Calculated properties

Compound  Symmetry  Method  Result
SrNi$_2$Ge$_2$  #139  r2SCAN  average frequency weighted by the Sr partial VDOS 122 cm-1; average frequency weighted by the Ni partial VDOS 160 cm-1; average frequency weighted by the Ge partial VDOS 160 cm-1
AuV$_2$O$_6$  #2  r2SCAN+U  average frequency weighted by the Au partial VDOS 116 cm-1; average frequency weighted by the V partial VDOS 378 cm-1; average frequency weighted by the O partial VDOS 429 cm-1
Ba$_7$Ga(BO$_3$)$_6$  #148  r2SCAN  average frequency weighted by the Ba partial VDOS 93 cm-1; average frequency weighted by the Ga partial VDOS 192 cm-1; average frequency weighted by the B partial VDOS 852 cm-1; average frequency weighted by the O partial VDOS 430 cm-1
C$_{10}$H$_8$Cl$_2$MnN$_2$  #50  r2SCAN+rVV10  average frequency weighted by the N partial VDOS 714 cm-1; average frequency weighted by the H partial VDOS 1673 cm-1; average frequency weighted by the Mn partial VDOS 159 cm-1; average frequency weighted by the C partial VDOS 862 cm-1; average frequency weighted by the Cl partial VDOS 157 cm-1
spinel magnesium thioaluminate  -  r2SCAN  average frequency weighted by the Mg partial VDOS 275 cm-1; average frequency weighted by the Al partial VDOS 276 cm-1; average frequency weighted by the S partial VDOS 265 cm-1
Hg$_2$Ge$_2$As$_3$P  #5  r2SCAN+rVV10  average frequency weighted by the Hg partial VDOS 63 cm-1; average frequency weighted by the Ge partial VDOS 184 cm-1; average frequency weighted by the As partial VDOS 176 cm-1; average frequency weighted by the P partial VDOS 291 cm-1
TaRhGe  #62  r2SCAN  centroid of the phonon DOS 174 cm-1; first-moment Debye temperature 335 K; maximum phonon gap width Δω$_{max}$ 17 cm-1; zero-point energy 32.4 meV/atom; specific heat c$_v$ at 298 K 0.196 J g⁻¹ K⁻¹
BaZn$_2$Sn$_2$O$_7$  #139  r2SCAN  average frequency weighted by the Ba partial VDOS 103 cm-1; average frequency weighted by the Zn partial VDOS 172 cm-1; average frequency weighted by the Sn partial VDOS 216 cm-1; average frequency weighted by the O partial VDOS 394 cm-1